Calculated properties

| formula | symmetry | functional | result |
|---|---|---|---|
| monoclinic NbVO5 | P21/c | r2SCAN+U+rVV10 | volume of the unit cell 885.4 Å³; number of formula units Z 8; volume per atom 15.81 Å³ |
| CoNi2 | Cmcm | r2SCAN meta-GGA | unit cell volume (Z = 4) 127.1 Å³; volume per atom 10.59 Å³ |
| monoclinic MnHg2Te3 | Cm | DFT (PBE) | volume of the conventional unit cell (Z = 2) 423.7 Å³ |
| rhombohedral BiAlO3 | - | DFT-LDA | volume of the unit cell (hexagonal axes, Z = 6) 324.6 Å³ |
| Rb2FeGeO4 | I-4 | r2SCAN+U | cell volume (Z = 2) 263.7 Å³ |
| orthorhombic TlTaB2O6 | Pna21 | r2SCAN meta-GGA | unit cell volume 545.6 Å³; number of atoms in the cell 40; volume per atom 13.64 Å³ |
| cubic Sr4Fe3InO12 | Im-3m | r2SCAN+U | unit cell volume (Z = 2) 478.0 Å³ |
| PbTiO3 | Amm2 | RPBE | unit cell volume 135.8 Å³; number of formula units Z 2 |
| Ba2AuIn5 | Cmcm | r2SCAN meta-GGA | volume of the unit cell 963.5 Å³; number of formula units Z 4; volume per atom 30.11 Å³ |
| hexagonal GdTaN2 | P63/mmc | DFT (PBE) | volume of the conventional unit cell (8 atoms) 99.60 Å³; volume per atom 12.45 Å³ |
| orthorhombic LaNi2Al | Pmmn | r2SCAN meta-GGA | cell volume V 148.0 Å³; number of formula units Z 2 |
| NiAs-type NbS | - | r2SCAN+rVV10 | unit cell volume 61.96 Å³; number of formula units Z 2 |
| In3SbO7 | P-1 | HSEsol | unit cell volume (22 atoms) 261.1 Å³; volume per atom 11.87 Å³ |
| TaNbRu2Ni4 | Pmm2 | DFT (PBEsol) | volume of the conventional unit cell 101.8 Å³; number of formula units Z 1 |
| orthorhombic Mg2GaSbN4 | Pmn21 | HSE06 hybrid DFT | unit cell volume 204.6 Å³; number of formula units Z 2 |
| orthorhombic Na3Ag2AuS3 | Pnma | r2SCANh | unit cell volume 862.2 Å³; number of formula units Z 4; volume per atom 23.95 Å³ |
| monoclinic In2PAs | Cm | DFT (PBE) | volume of the unit cell 672.2 Å³; number of formula units Z 6; volume per atom 28.01 Å³ |
| Nb3AsP2 | Fdd2 | r2SCAN meta-GGA | cell volume V (48 atoms) 790.5 Å³; volume per atom 16.47 Å³ |
| Pb4SnS5 | C2/m | r2SCAN meta-GGA | conventional cell volume (20 atoms) 525.0 Å³ |
| tetragonal Cu2ZnSnS4 | I-4 | PW91 | unit cell volume 328.5 Å³; number of formula units Z 2 |
| Cu3Al4 | C2/m | MACE-MPA-0 (machine-learned potential) | cell volume 196.0 Å³; number of formula units Z 2; volume per atom 14.00 Å³ |
| triclinic MgLa6In | P1 | r2SCAN meta-GGA | volume of the unit cell 270.5 Å³; number of formula units Z 1 |
| KLi2Bi | R-3m | r2SCAN meta-GGA | conventional cell volume (hexagonal axes) 354.2 Å³; number of atoms in the cell 12; volume per atom 29.52 Å³ |
| tetragonal Ga4GeSb2Te | I-42m | DFT-LDA | cell volume 427.0 Å³; number of formula units Z 2; volume per atom 26.69 Å³ |